{"formula": "RbS2AtO8", "sg": "C2/m", "xc": "r²SCAN", "electron mass (along b) [m_e]": 0.96, "electron mass (at 7° from the normal to the ab plane) [m_e]": 29}
{"formula": "monoclinic AgMo2O2(PO4)(P2O7)", "sg": "No. 14", "xc": "r2SCAN+U", "electron mass (along a) [m_e]": 2.2, "electron mass (normal to the ab plane) [m_e]": 42}
{"formula": "rhombohedral BaPdF6", "sg": "No. 166", "xc": "r²SCAN", "electron mass (in the ab plane) [m_e]": 3.5, "electron mass (along c) [m_e]": 2.0}
{"formula": "triclinic La4Co3CrO12", "sg": "No. 2", "xc": "r2SCAN+U", "electron mass (along c) [m_e]": 0.73, "electron mass (at 19° from [1−10]) [m_e]": 1.4, "electron mass (at 19° from [110]) [m_e]": 1.8}
{"formula": "monoclinic Zn2FeTaO6", "sg": "No. 11", "xc": "r2SCAN+U", "electron mass (along a) [m_e]": 4.4, "electron mass (normal to the ab plane) [m_e]": 35}
{"formula": "rhombohedral RbPb2PuO6", "sg": "No. 146", "xc": "r²SCAN", "electron mass (in the ab plane) [m_e]": 31, "electron mass (along c) [m_e]": 27}
{"formula": "monoclinic Cs2SrSn2Se4", "sg": "No. 12", "xc": "r2SCAN+rVV10", "electron mass (along b) [m_e]": 0.16, "electron mass (at 3° from the normal to the ab plane) [m_e]": 0.61, "electron mass (at 3° from a) [m_e]": 2.9}
{"formula": "orthorhombic MnOF", "sg": "No. 74", "xc": "r2SCAN+U", "electron mass (along a) [m_e]": 0.31, "electron mass (along c) [m_e]": 12}
{"formula": "tetragonal SbOF3", "sg": "No. 136", "xc": "r2SCAN+rVV10", "electron mass (in the ab plane) [m_e]": 0.96, "electron mass (along c) [m_e]": 0.37}
{"formula": "monoclinic CsSO3F", "sg": "No. 14", "xc": "r²SCAN", "electron mass (at 5° from [101]) [m_e]": 0.50, "electron mass (along b) [m_e]": 0.54, "electron mass (at 6° from [10−1]) [m_e]": 0.56}
{"formula": "rhombohedral Sr3InAlO6", "sg": "No. 167", "xc": "r²SCAN", "electron mass (in the ab plane) [m_e]": 0.48, "electron mass (along c) [m_e]": 0.32}
{"formula": "orthorhombic Rb3OsO5", "sg": "No. 63", "xc": "r²SCAN", "electron mass (along c) [m_e]": 2.2, "electron mass (along a) [m_e]": 2.2, "electron mass (along b) [m_e]": 8.9}
{"formula": "wurtzite-stannite Cu2ZnGeS4", "sg": "Pmn21", "xc": "r²SCAN", "electron mass (along a) [m_e]": 0.20, "electron mass (along c) [m_e]": 0.21, "electron mass (along b) [m_e]": 0.26}
{"formula": "monoclinic Ba2BiSbO6", "sg": "No. 12", "xc": "r²SCAN", "electron mass (along b) [m_e]": 0.34, "electron mass (at 13° from a) [m_e]": 0.36, "electron mass (at 13° from the normal to the ab plane) [m_e]": 0.39}
{"formula": "monoclinic Na4AgTeO6", "sg": "No. 15", "xc": "r²SCAN", "electron mass (at 11° from the normal to the ab plane) [m_e]": 3.4, "electron mass (at 11° from a) [m_e]": 11, "electron mass (along b) [m_e]": 43}
{"formula": "SrGeOsO6", "sg": "C2", "xc": "r²SCAN", "electron mass (at 14° from c) [m_e]": 22, "electron mass (along b) [m_e]": 31}
{"formula": "RbAtBr4", "sg": "C2/c", "xc": "r2SCAN+rVV10", "electron mass (at 3° from the normal to the bc plane) [m_e]": 1.5, "electron mass (along b) [m_e]": 2.0, "electron mass (at 3° from c) [m_e]": 3.4}
{"formula": "C11H10N4O3", "sg": "P-1", "xc": "r2SCAN+rVV10", "electron mass (at 7° from [011]) [m_e]": 4.2, "electron mass (at 25° from [01−1]) [m_e]": 8.9, "electron mass (at 19° from a) [m_e]": 22}
{"formula": "rhombohedral C16H24CoKO10", "sg": "No. 146", "xc": "r2SCAN+rVV10", "electron mass (in the ab plane) [m_e]": 31, "electron mass (along c) [m_e]": 42}
{"formula": "rhombohedral CaHgO2", "sg": "No. 166", "xc": "r²SCAN", "electron mass (in the ab plane) [m_e]": 1.1, "electron mass (along c) [m_e]": 0.33}
{"formula": "orthorhombic Cs2Sn2O3", "sg": "No. 62", "xc": "r2SCAN+rVV10", "electron mass (along b) [m_e]": 1.0, "electron mass (along a) [m_e]": 3.1, "electron mass (along c) [m_e]": 3.2}
{"formula": "Li3Eu2NbN4", "sg": "C2/c", "xc": "r²SCAN", "electron mass (at 10° from the normal to the bc plane) [m_e]": 0.88, "electron mass (across that direction) [m_e]": 1.1}
{"formula": "tetragonal La2Ag2O2TeS", "sg": "No. 99", "xc": "r²SCAN", "electron mass (in the ab plane) [m_e]": 0.38, "electron mass (along c) [m_e]": 0.41}
{"formula": "orthorhombic SrGaO(BO3)", "sg": "No. 55", "xc": "r²SCAN", "electron mass (along c) [m_e]": 0.45, "electron mass (along a) [m_e]": 0.54, "electron mass (along b) [m_e]": 0.55}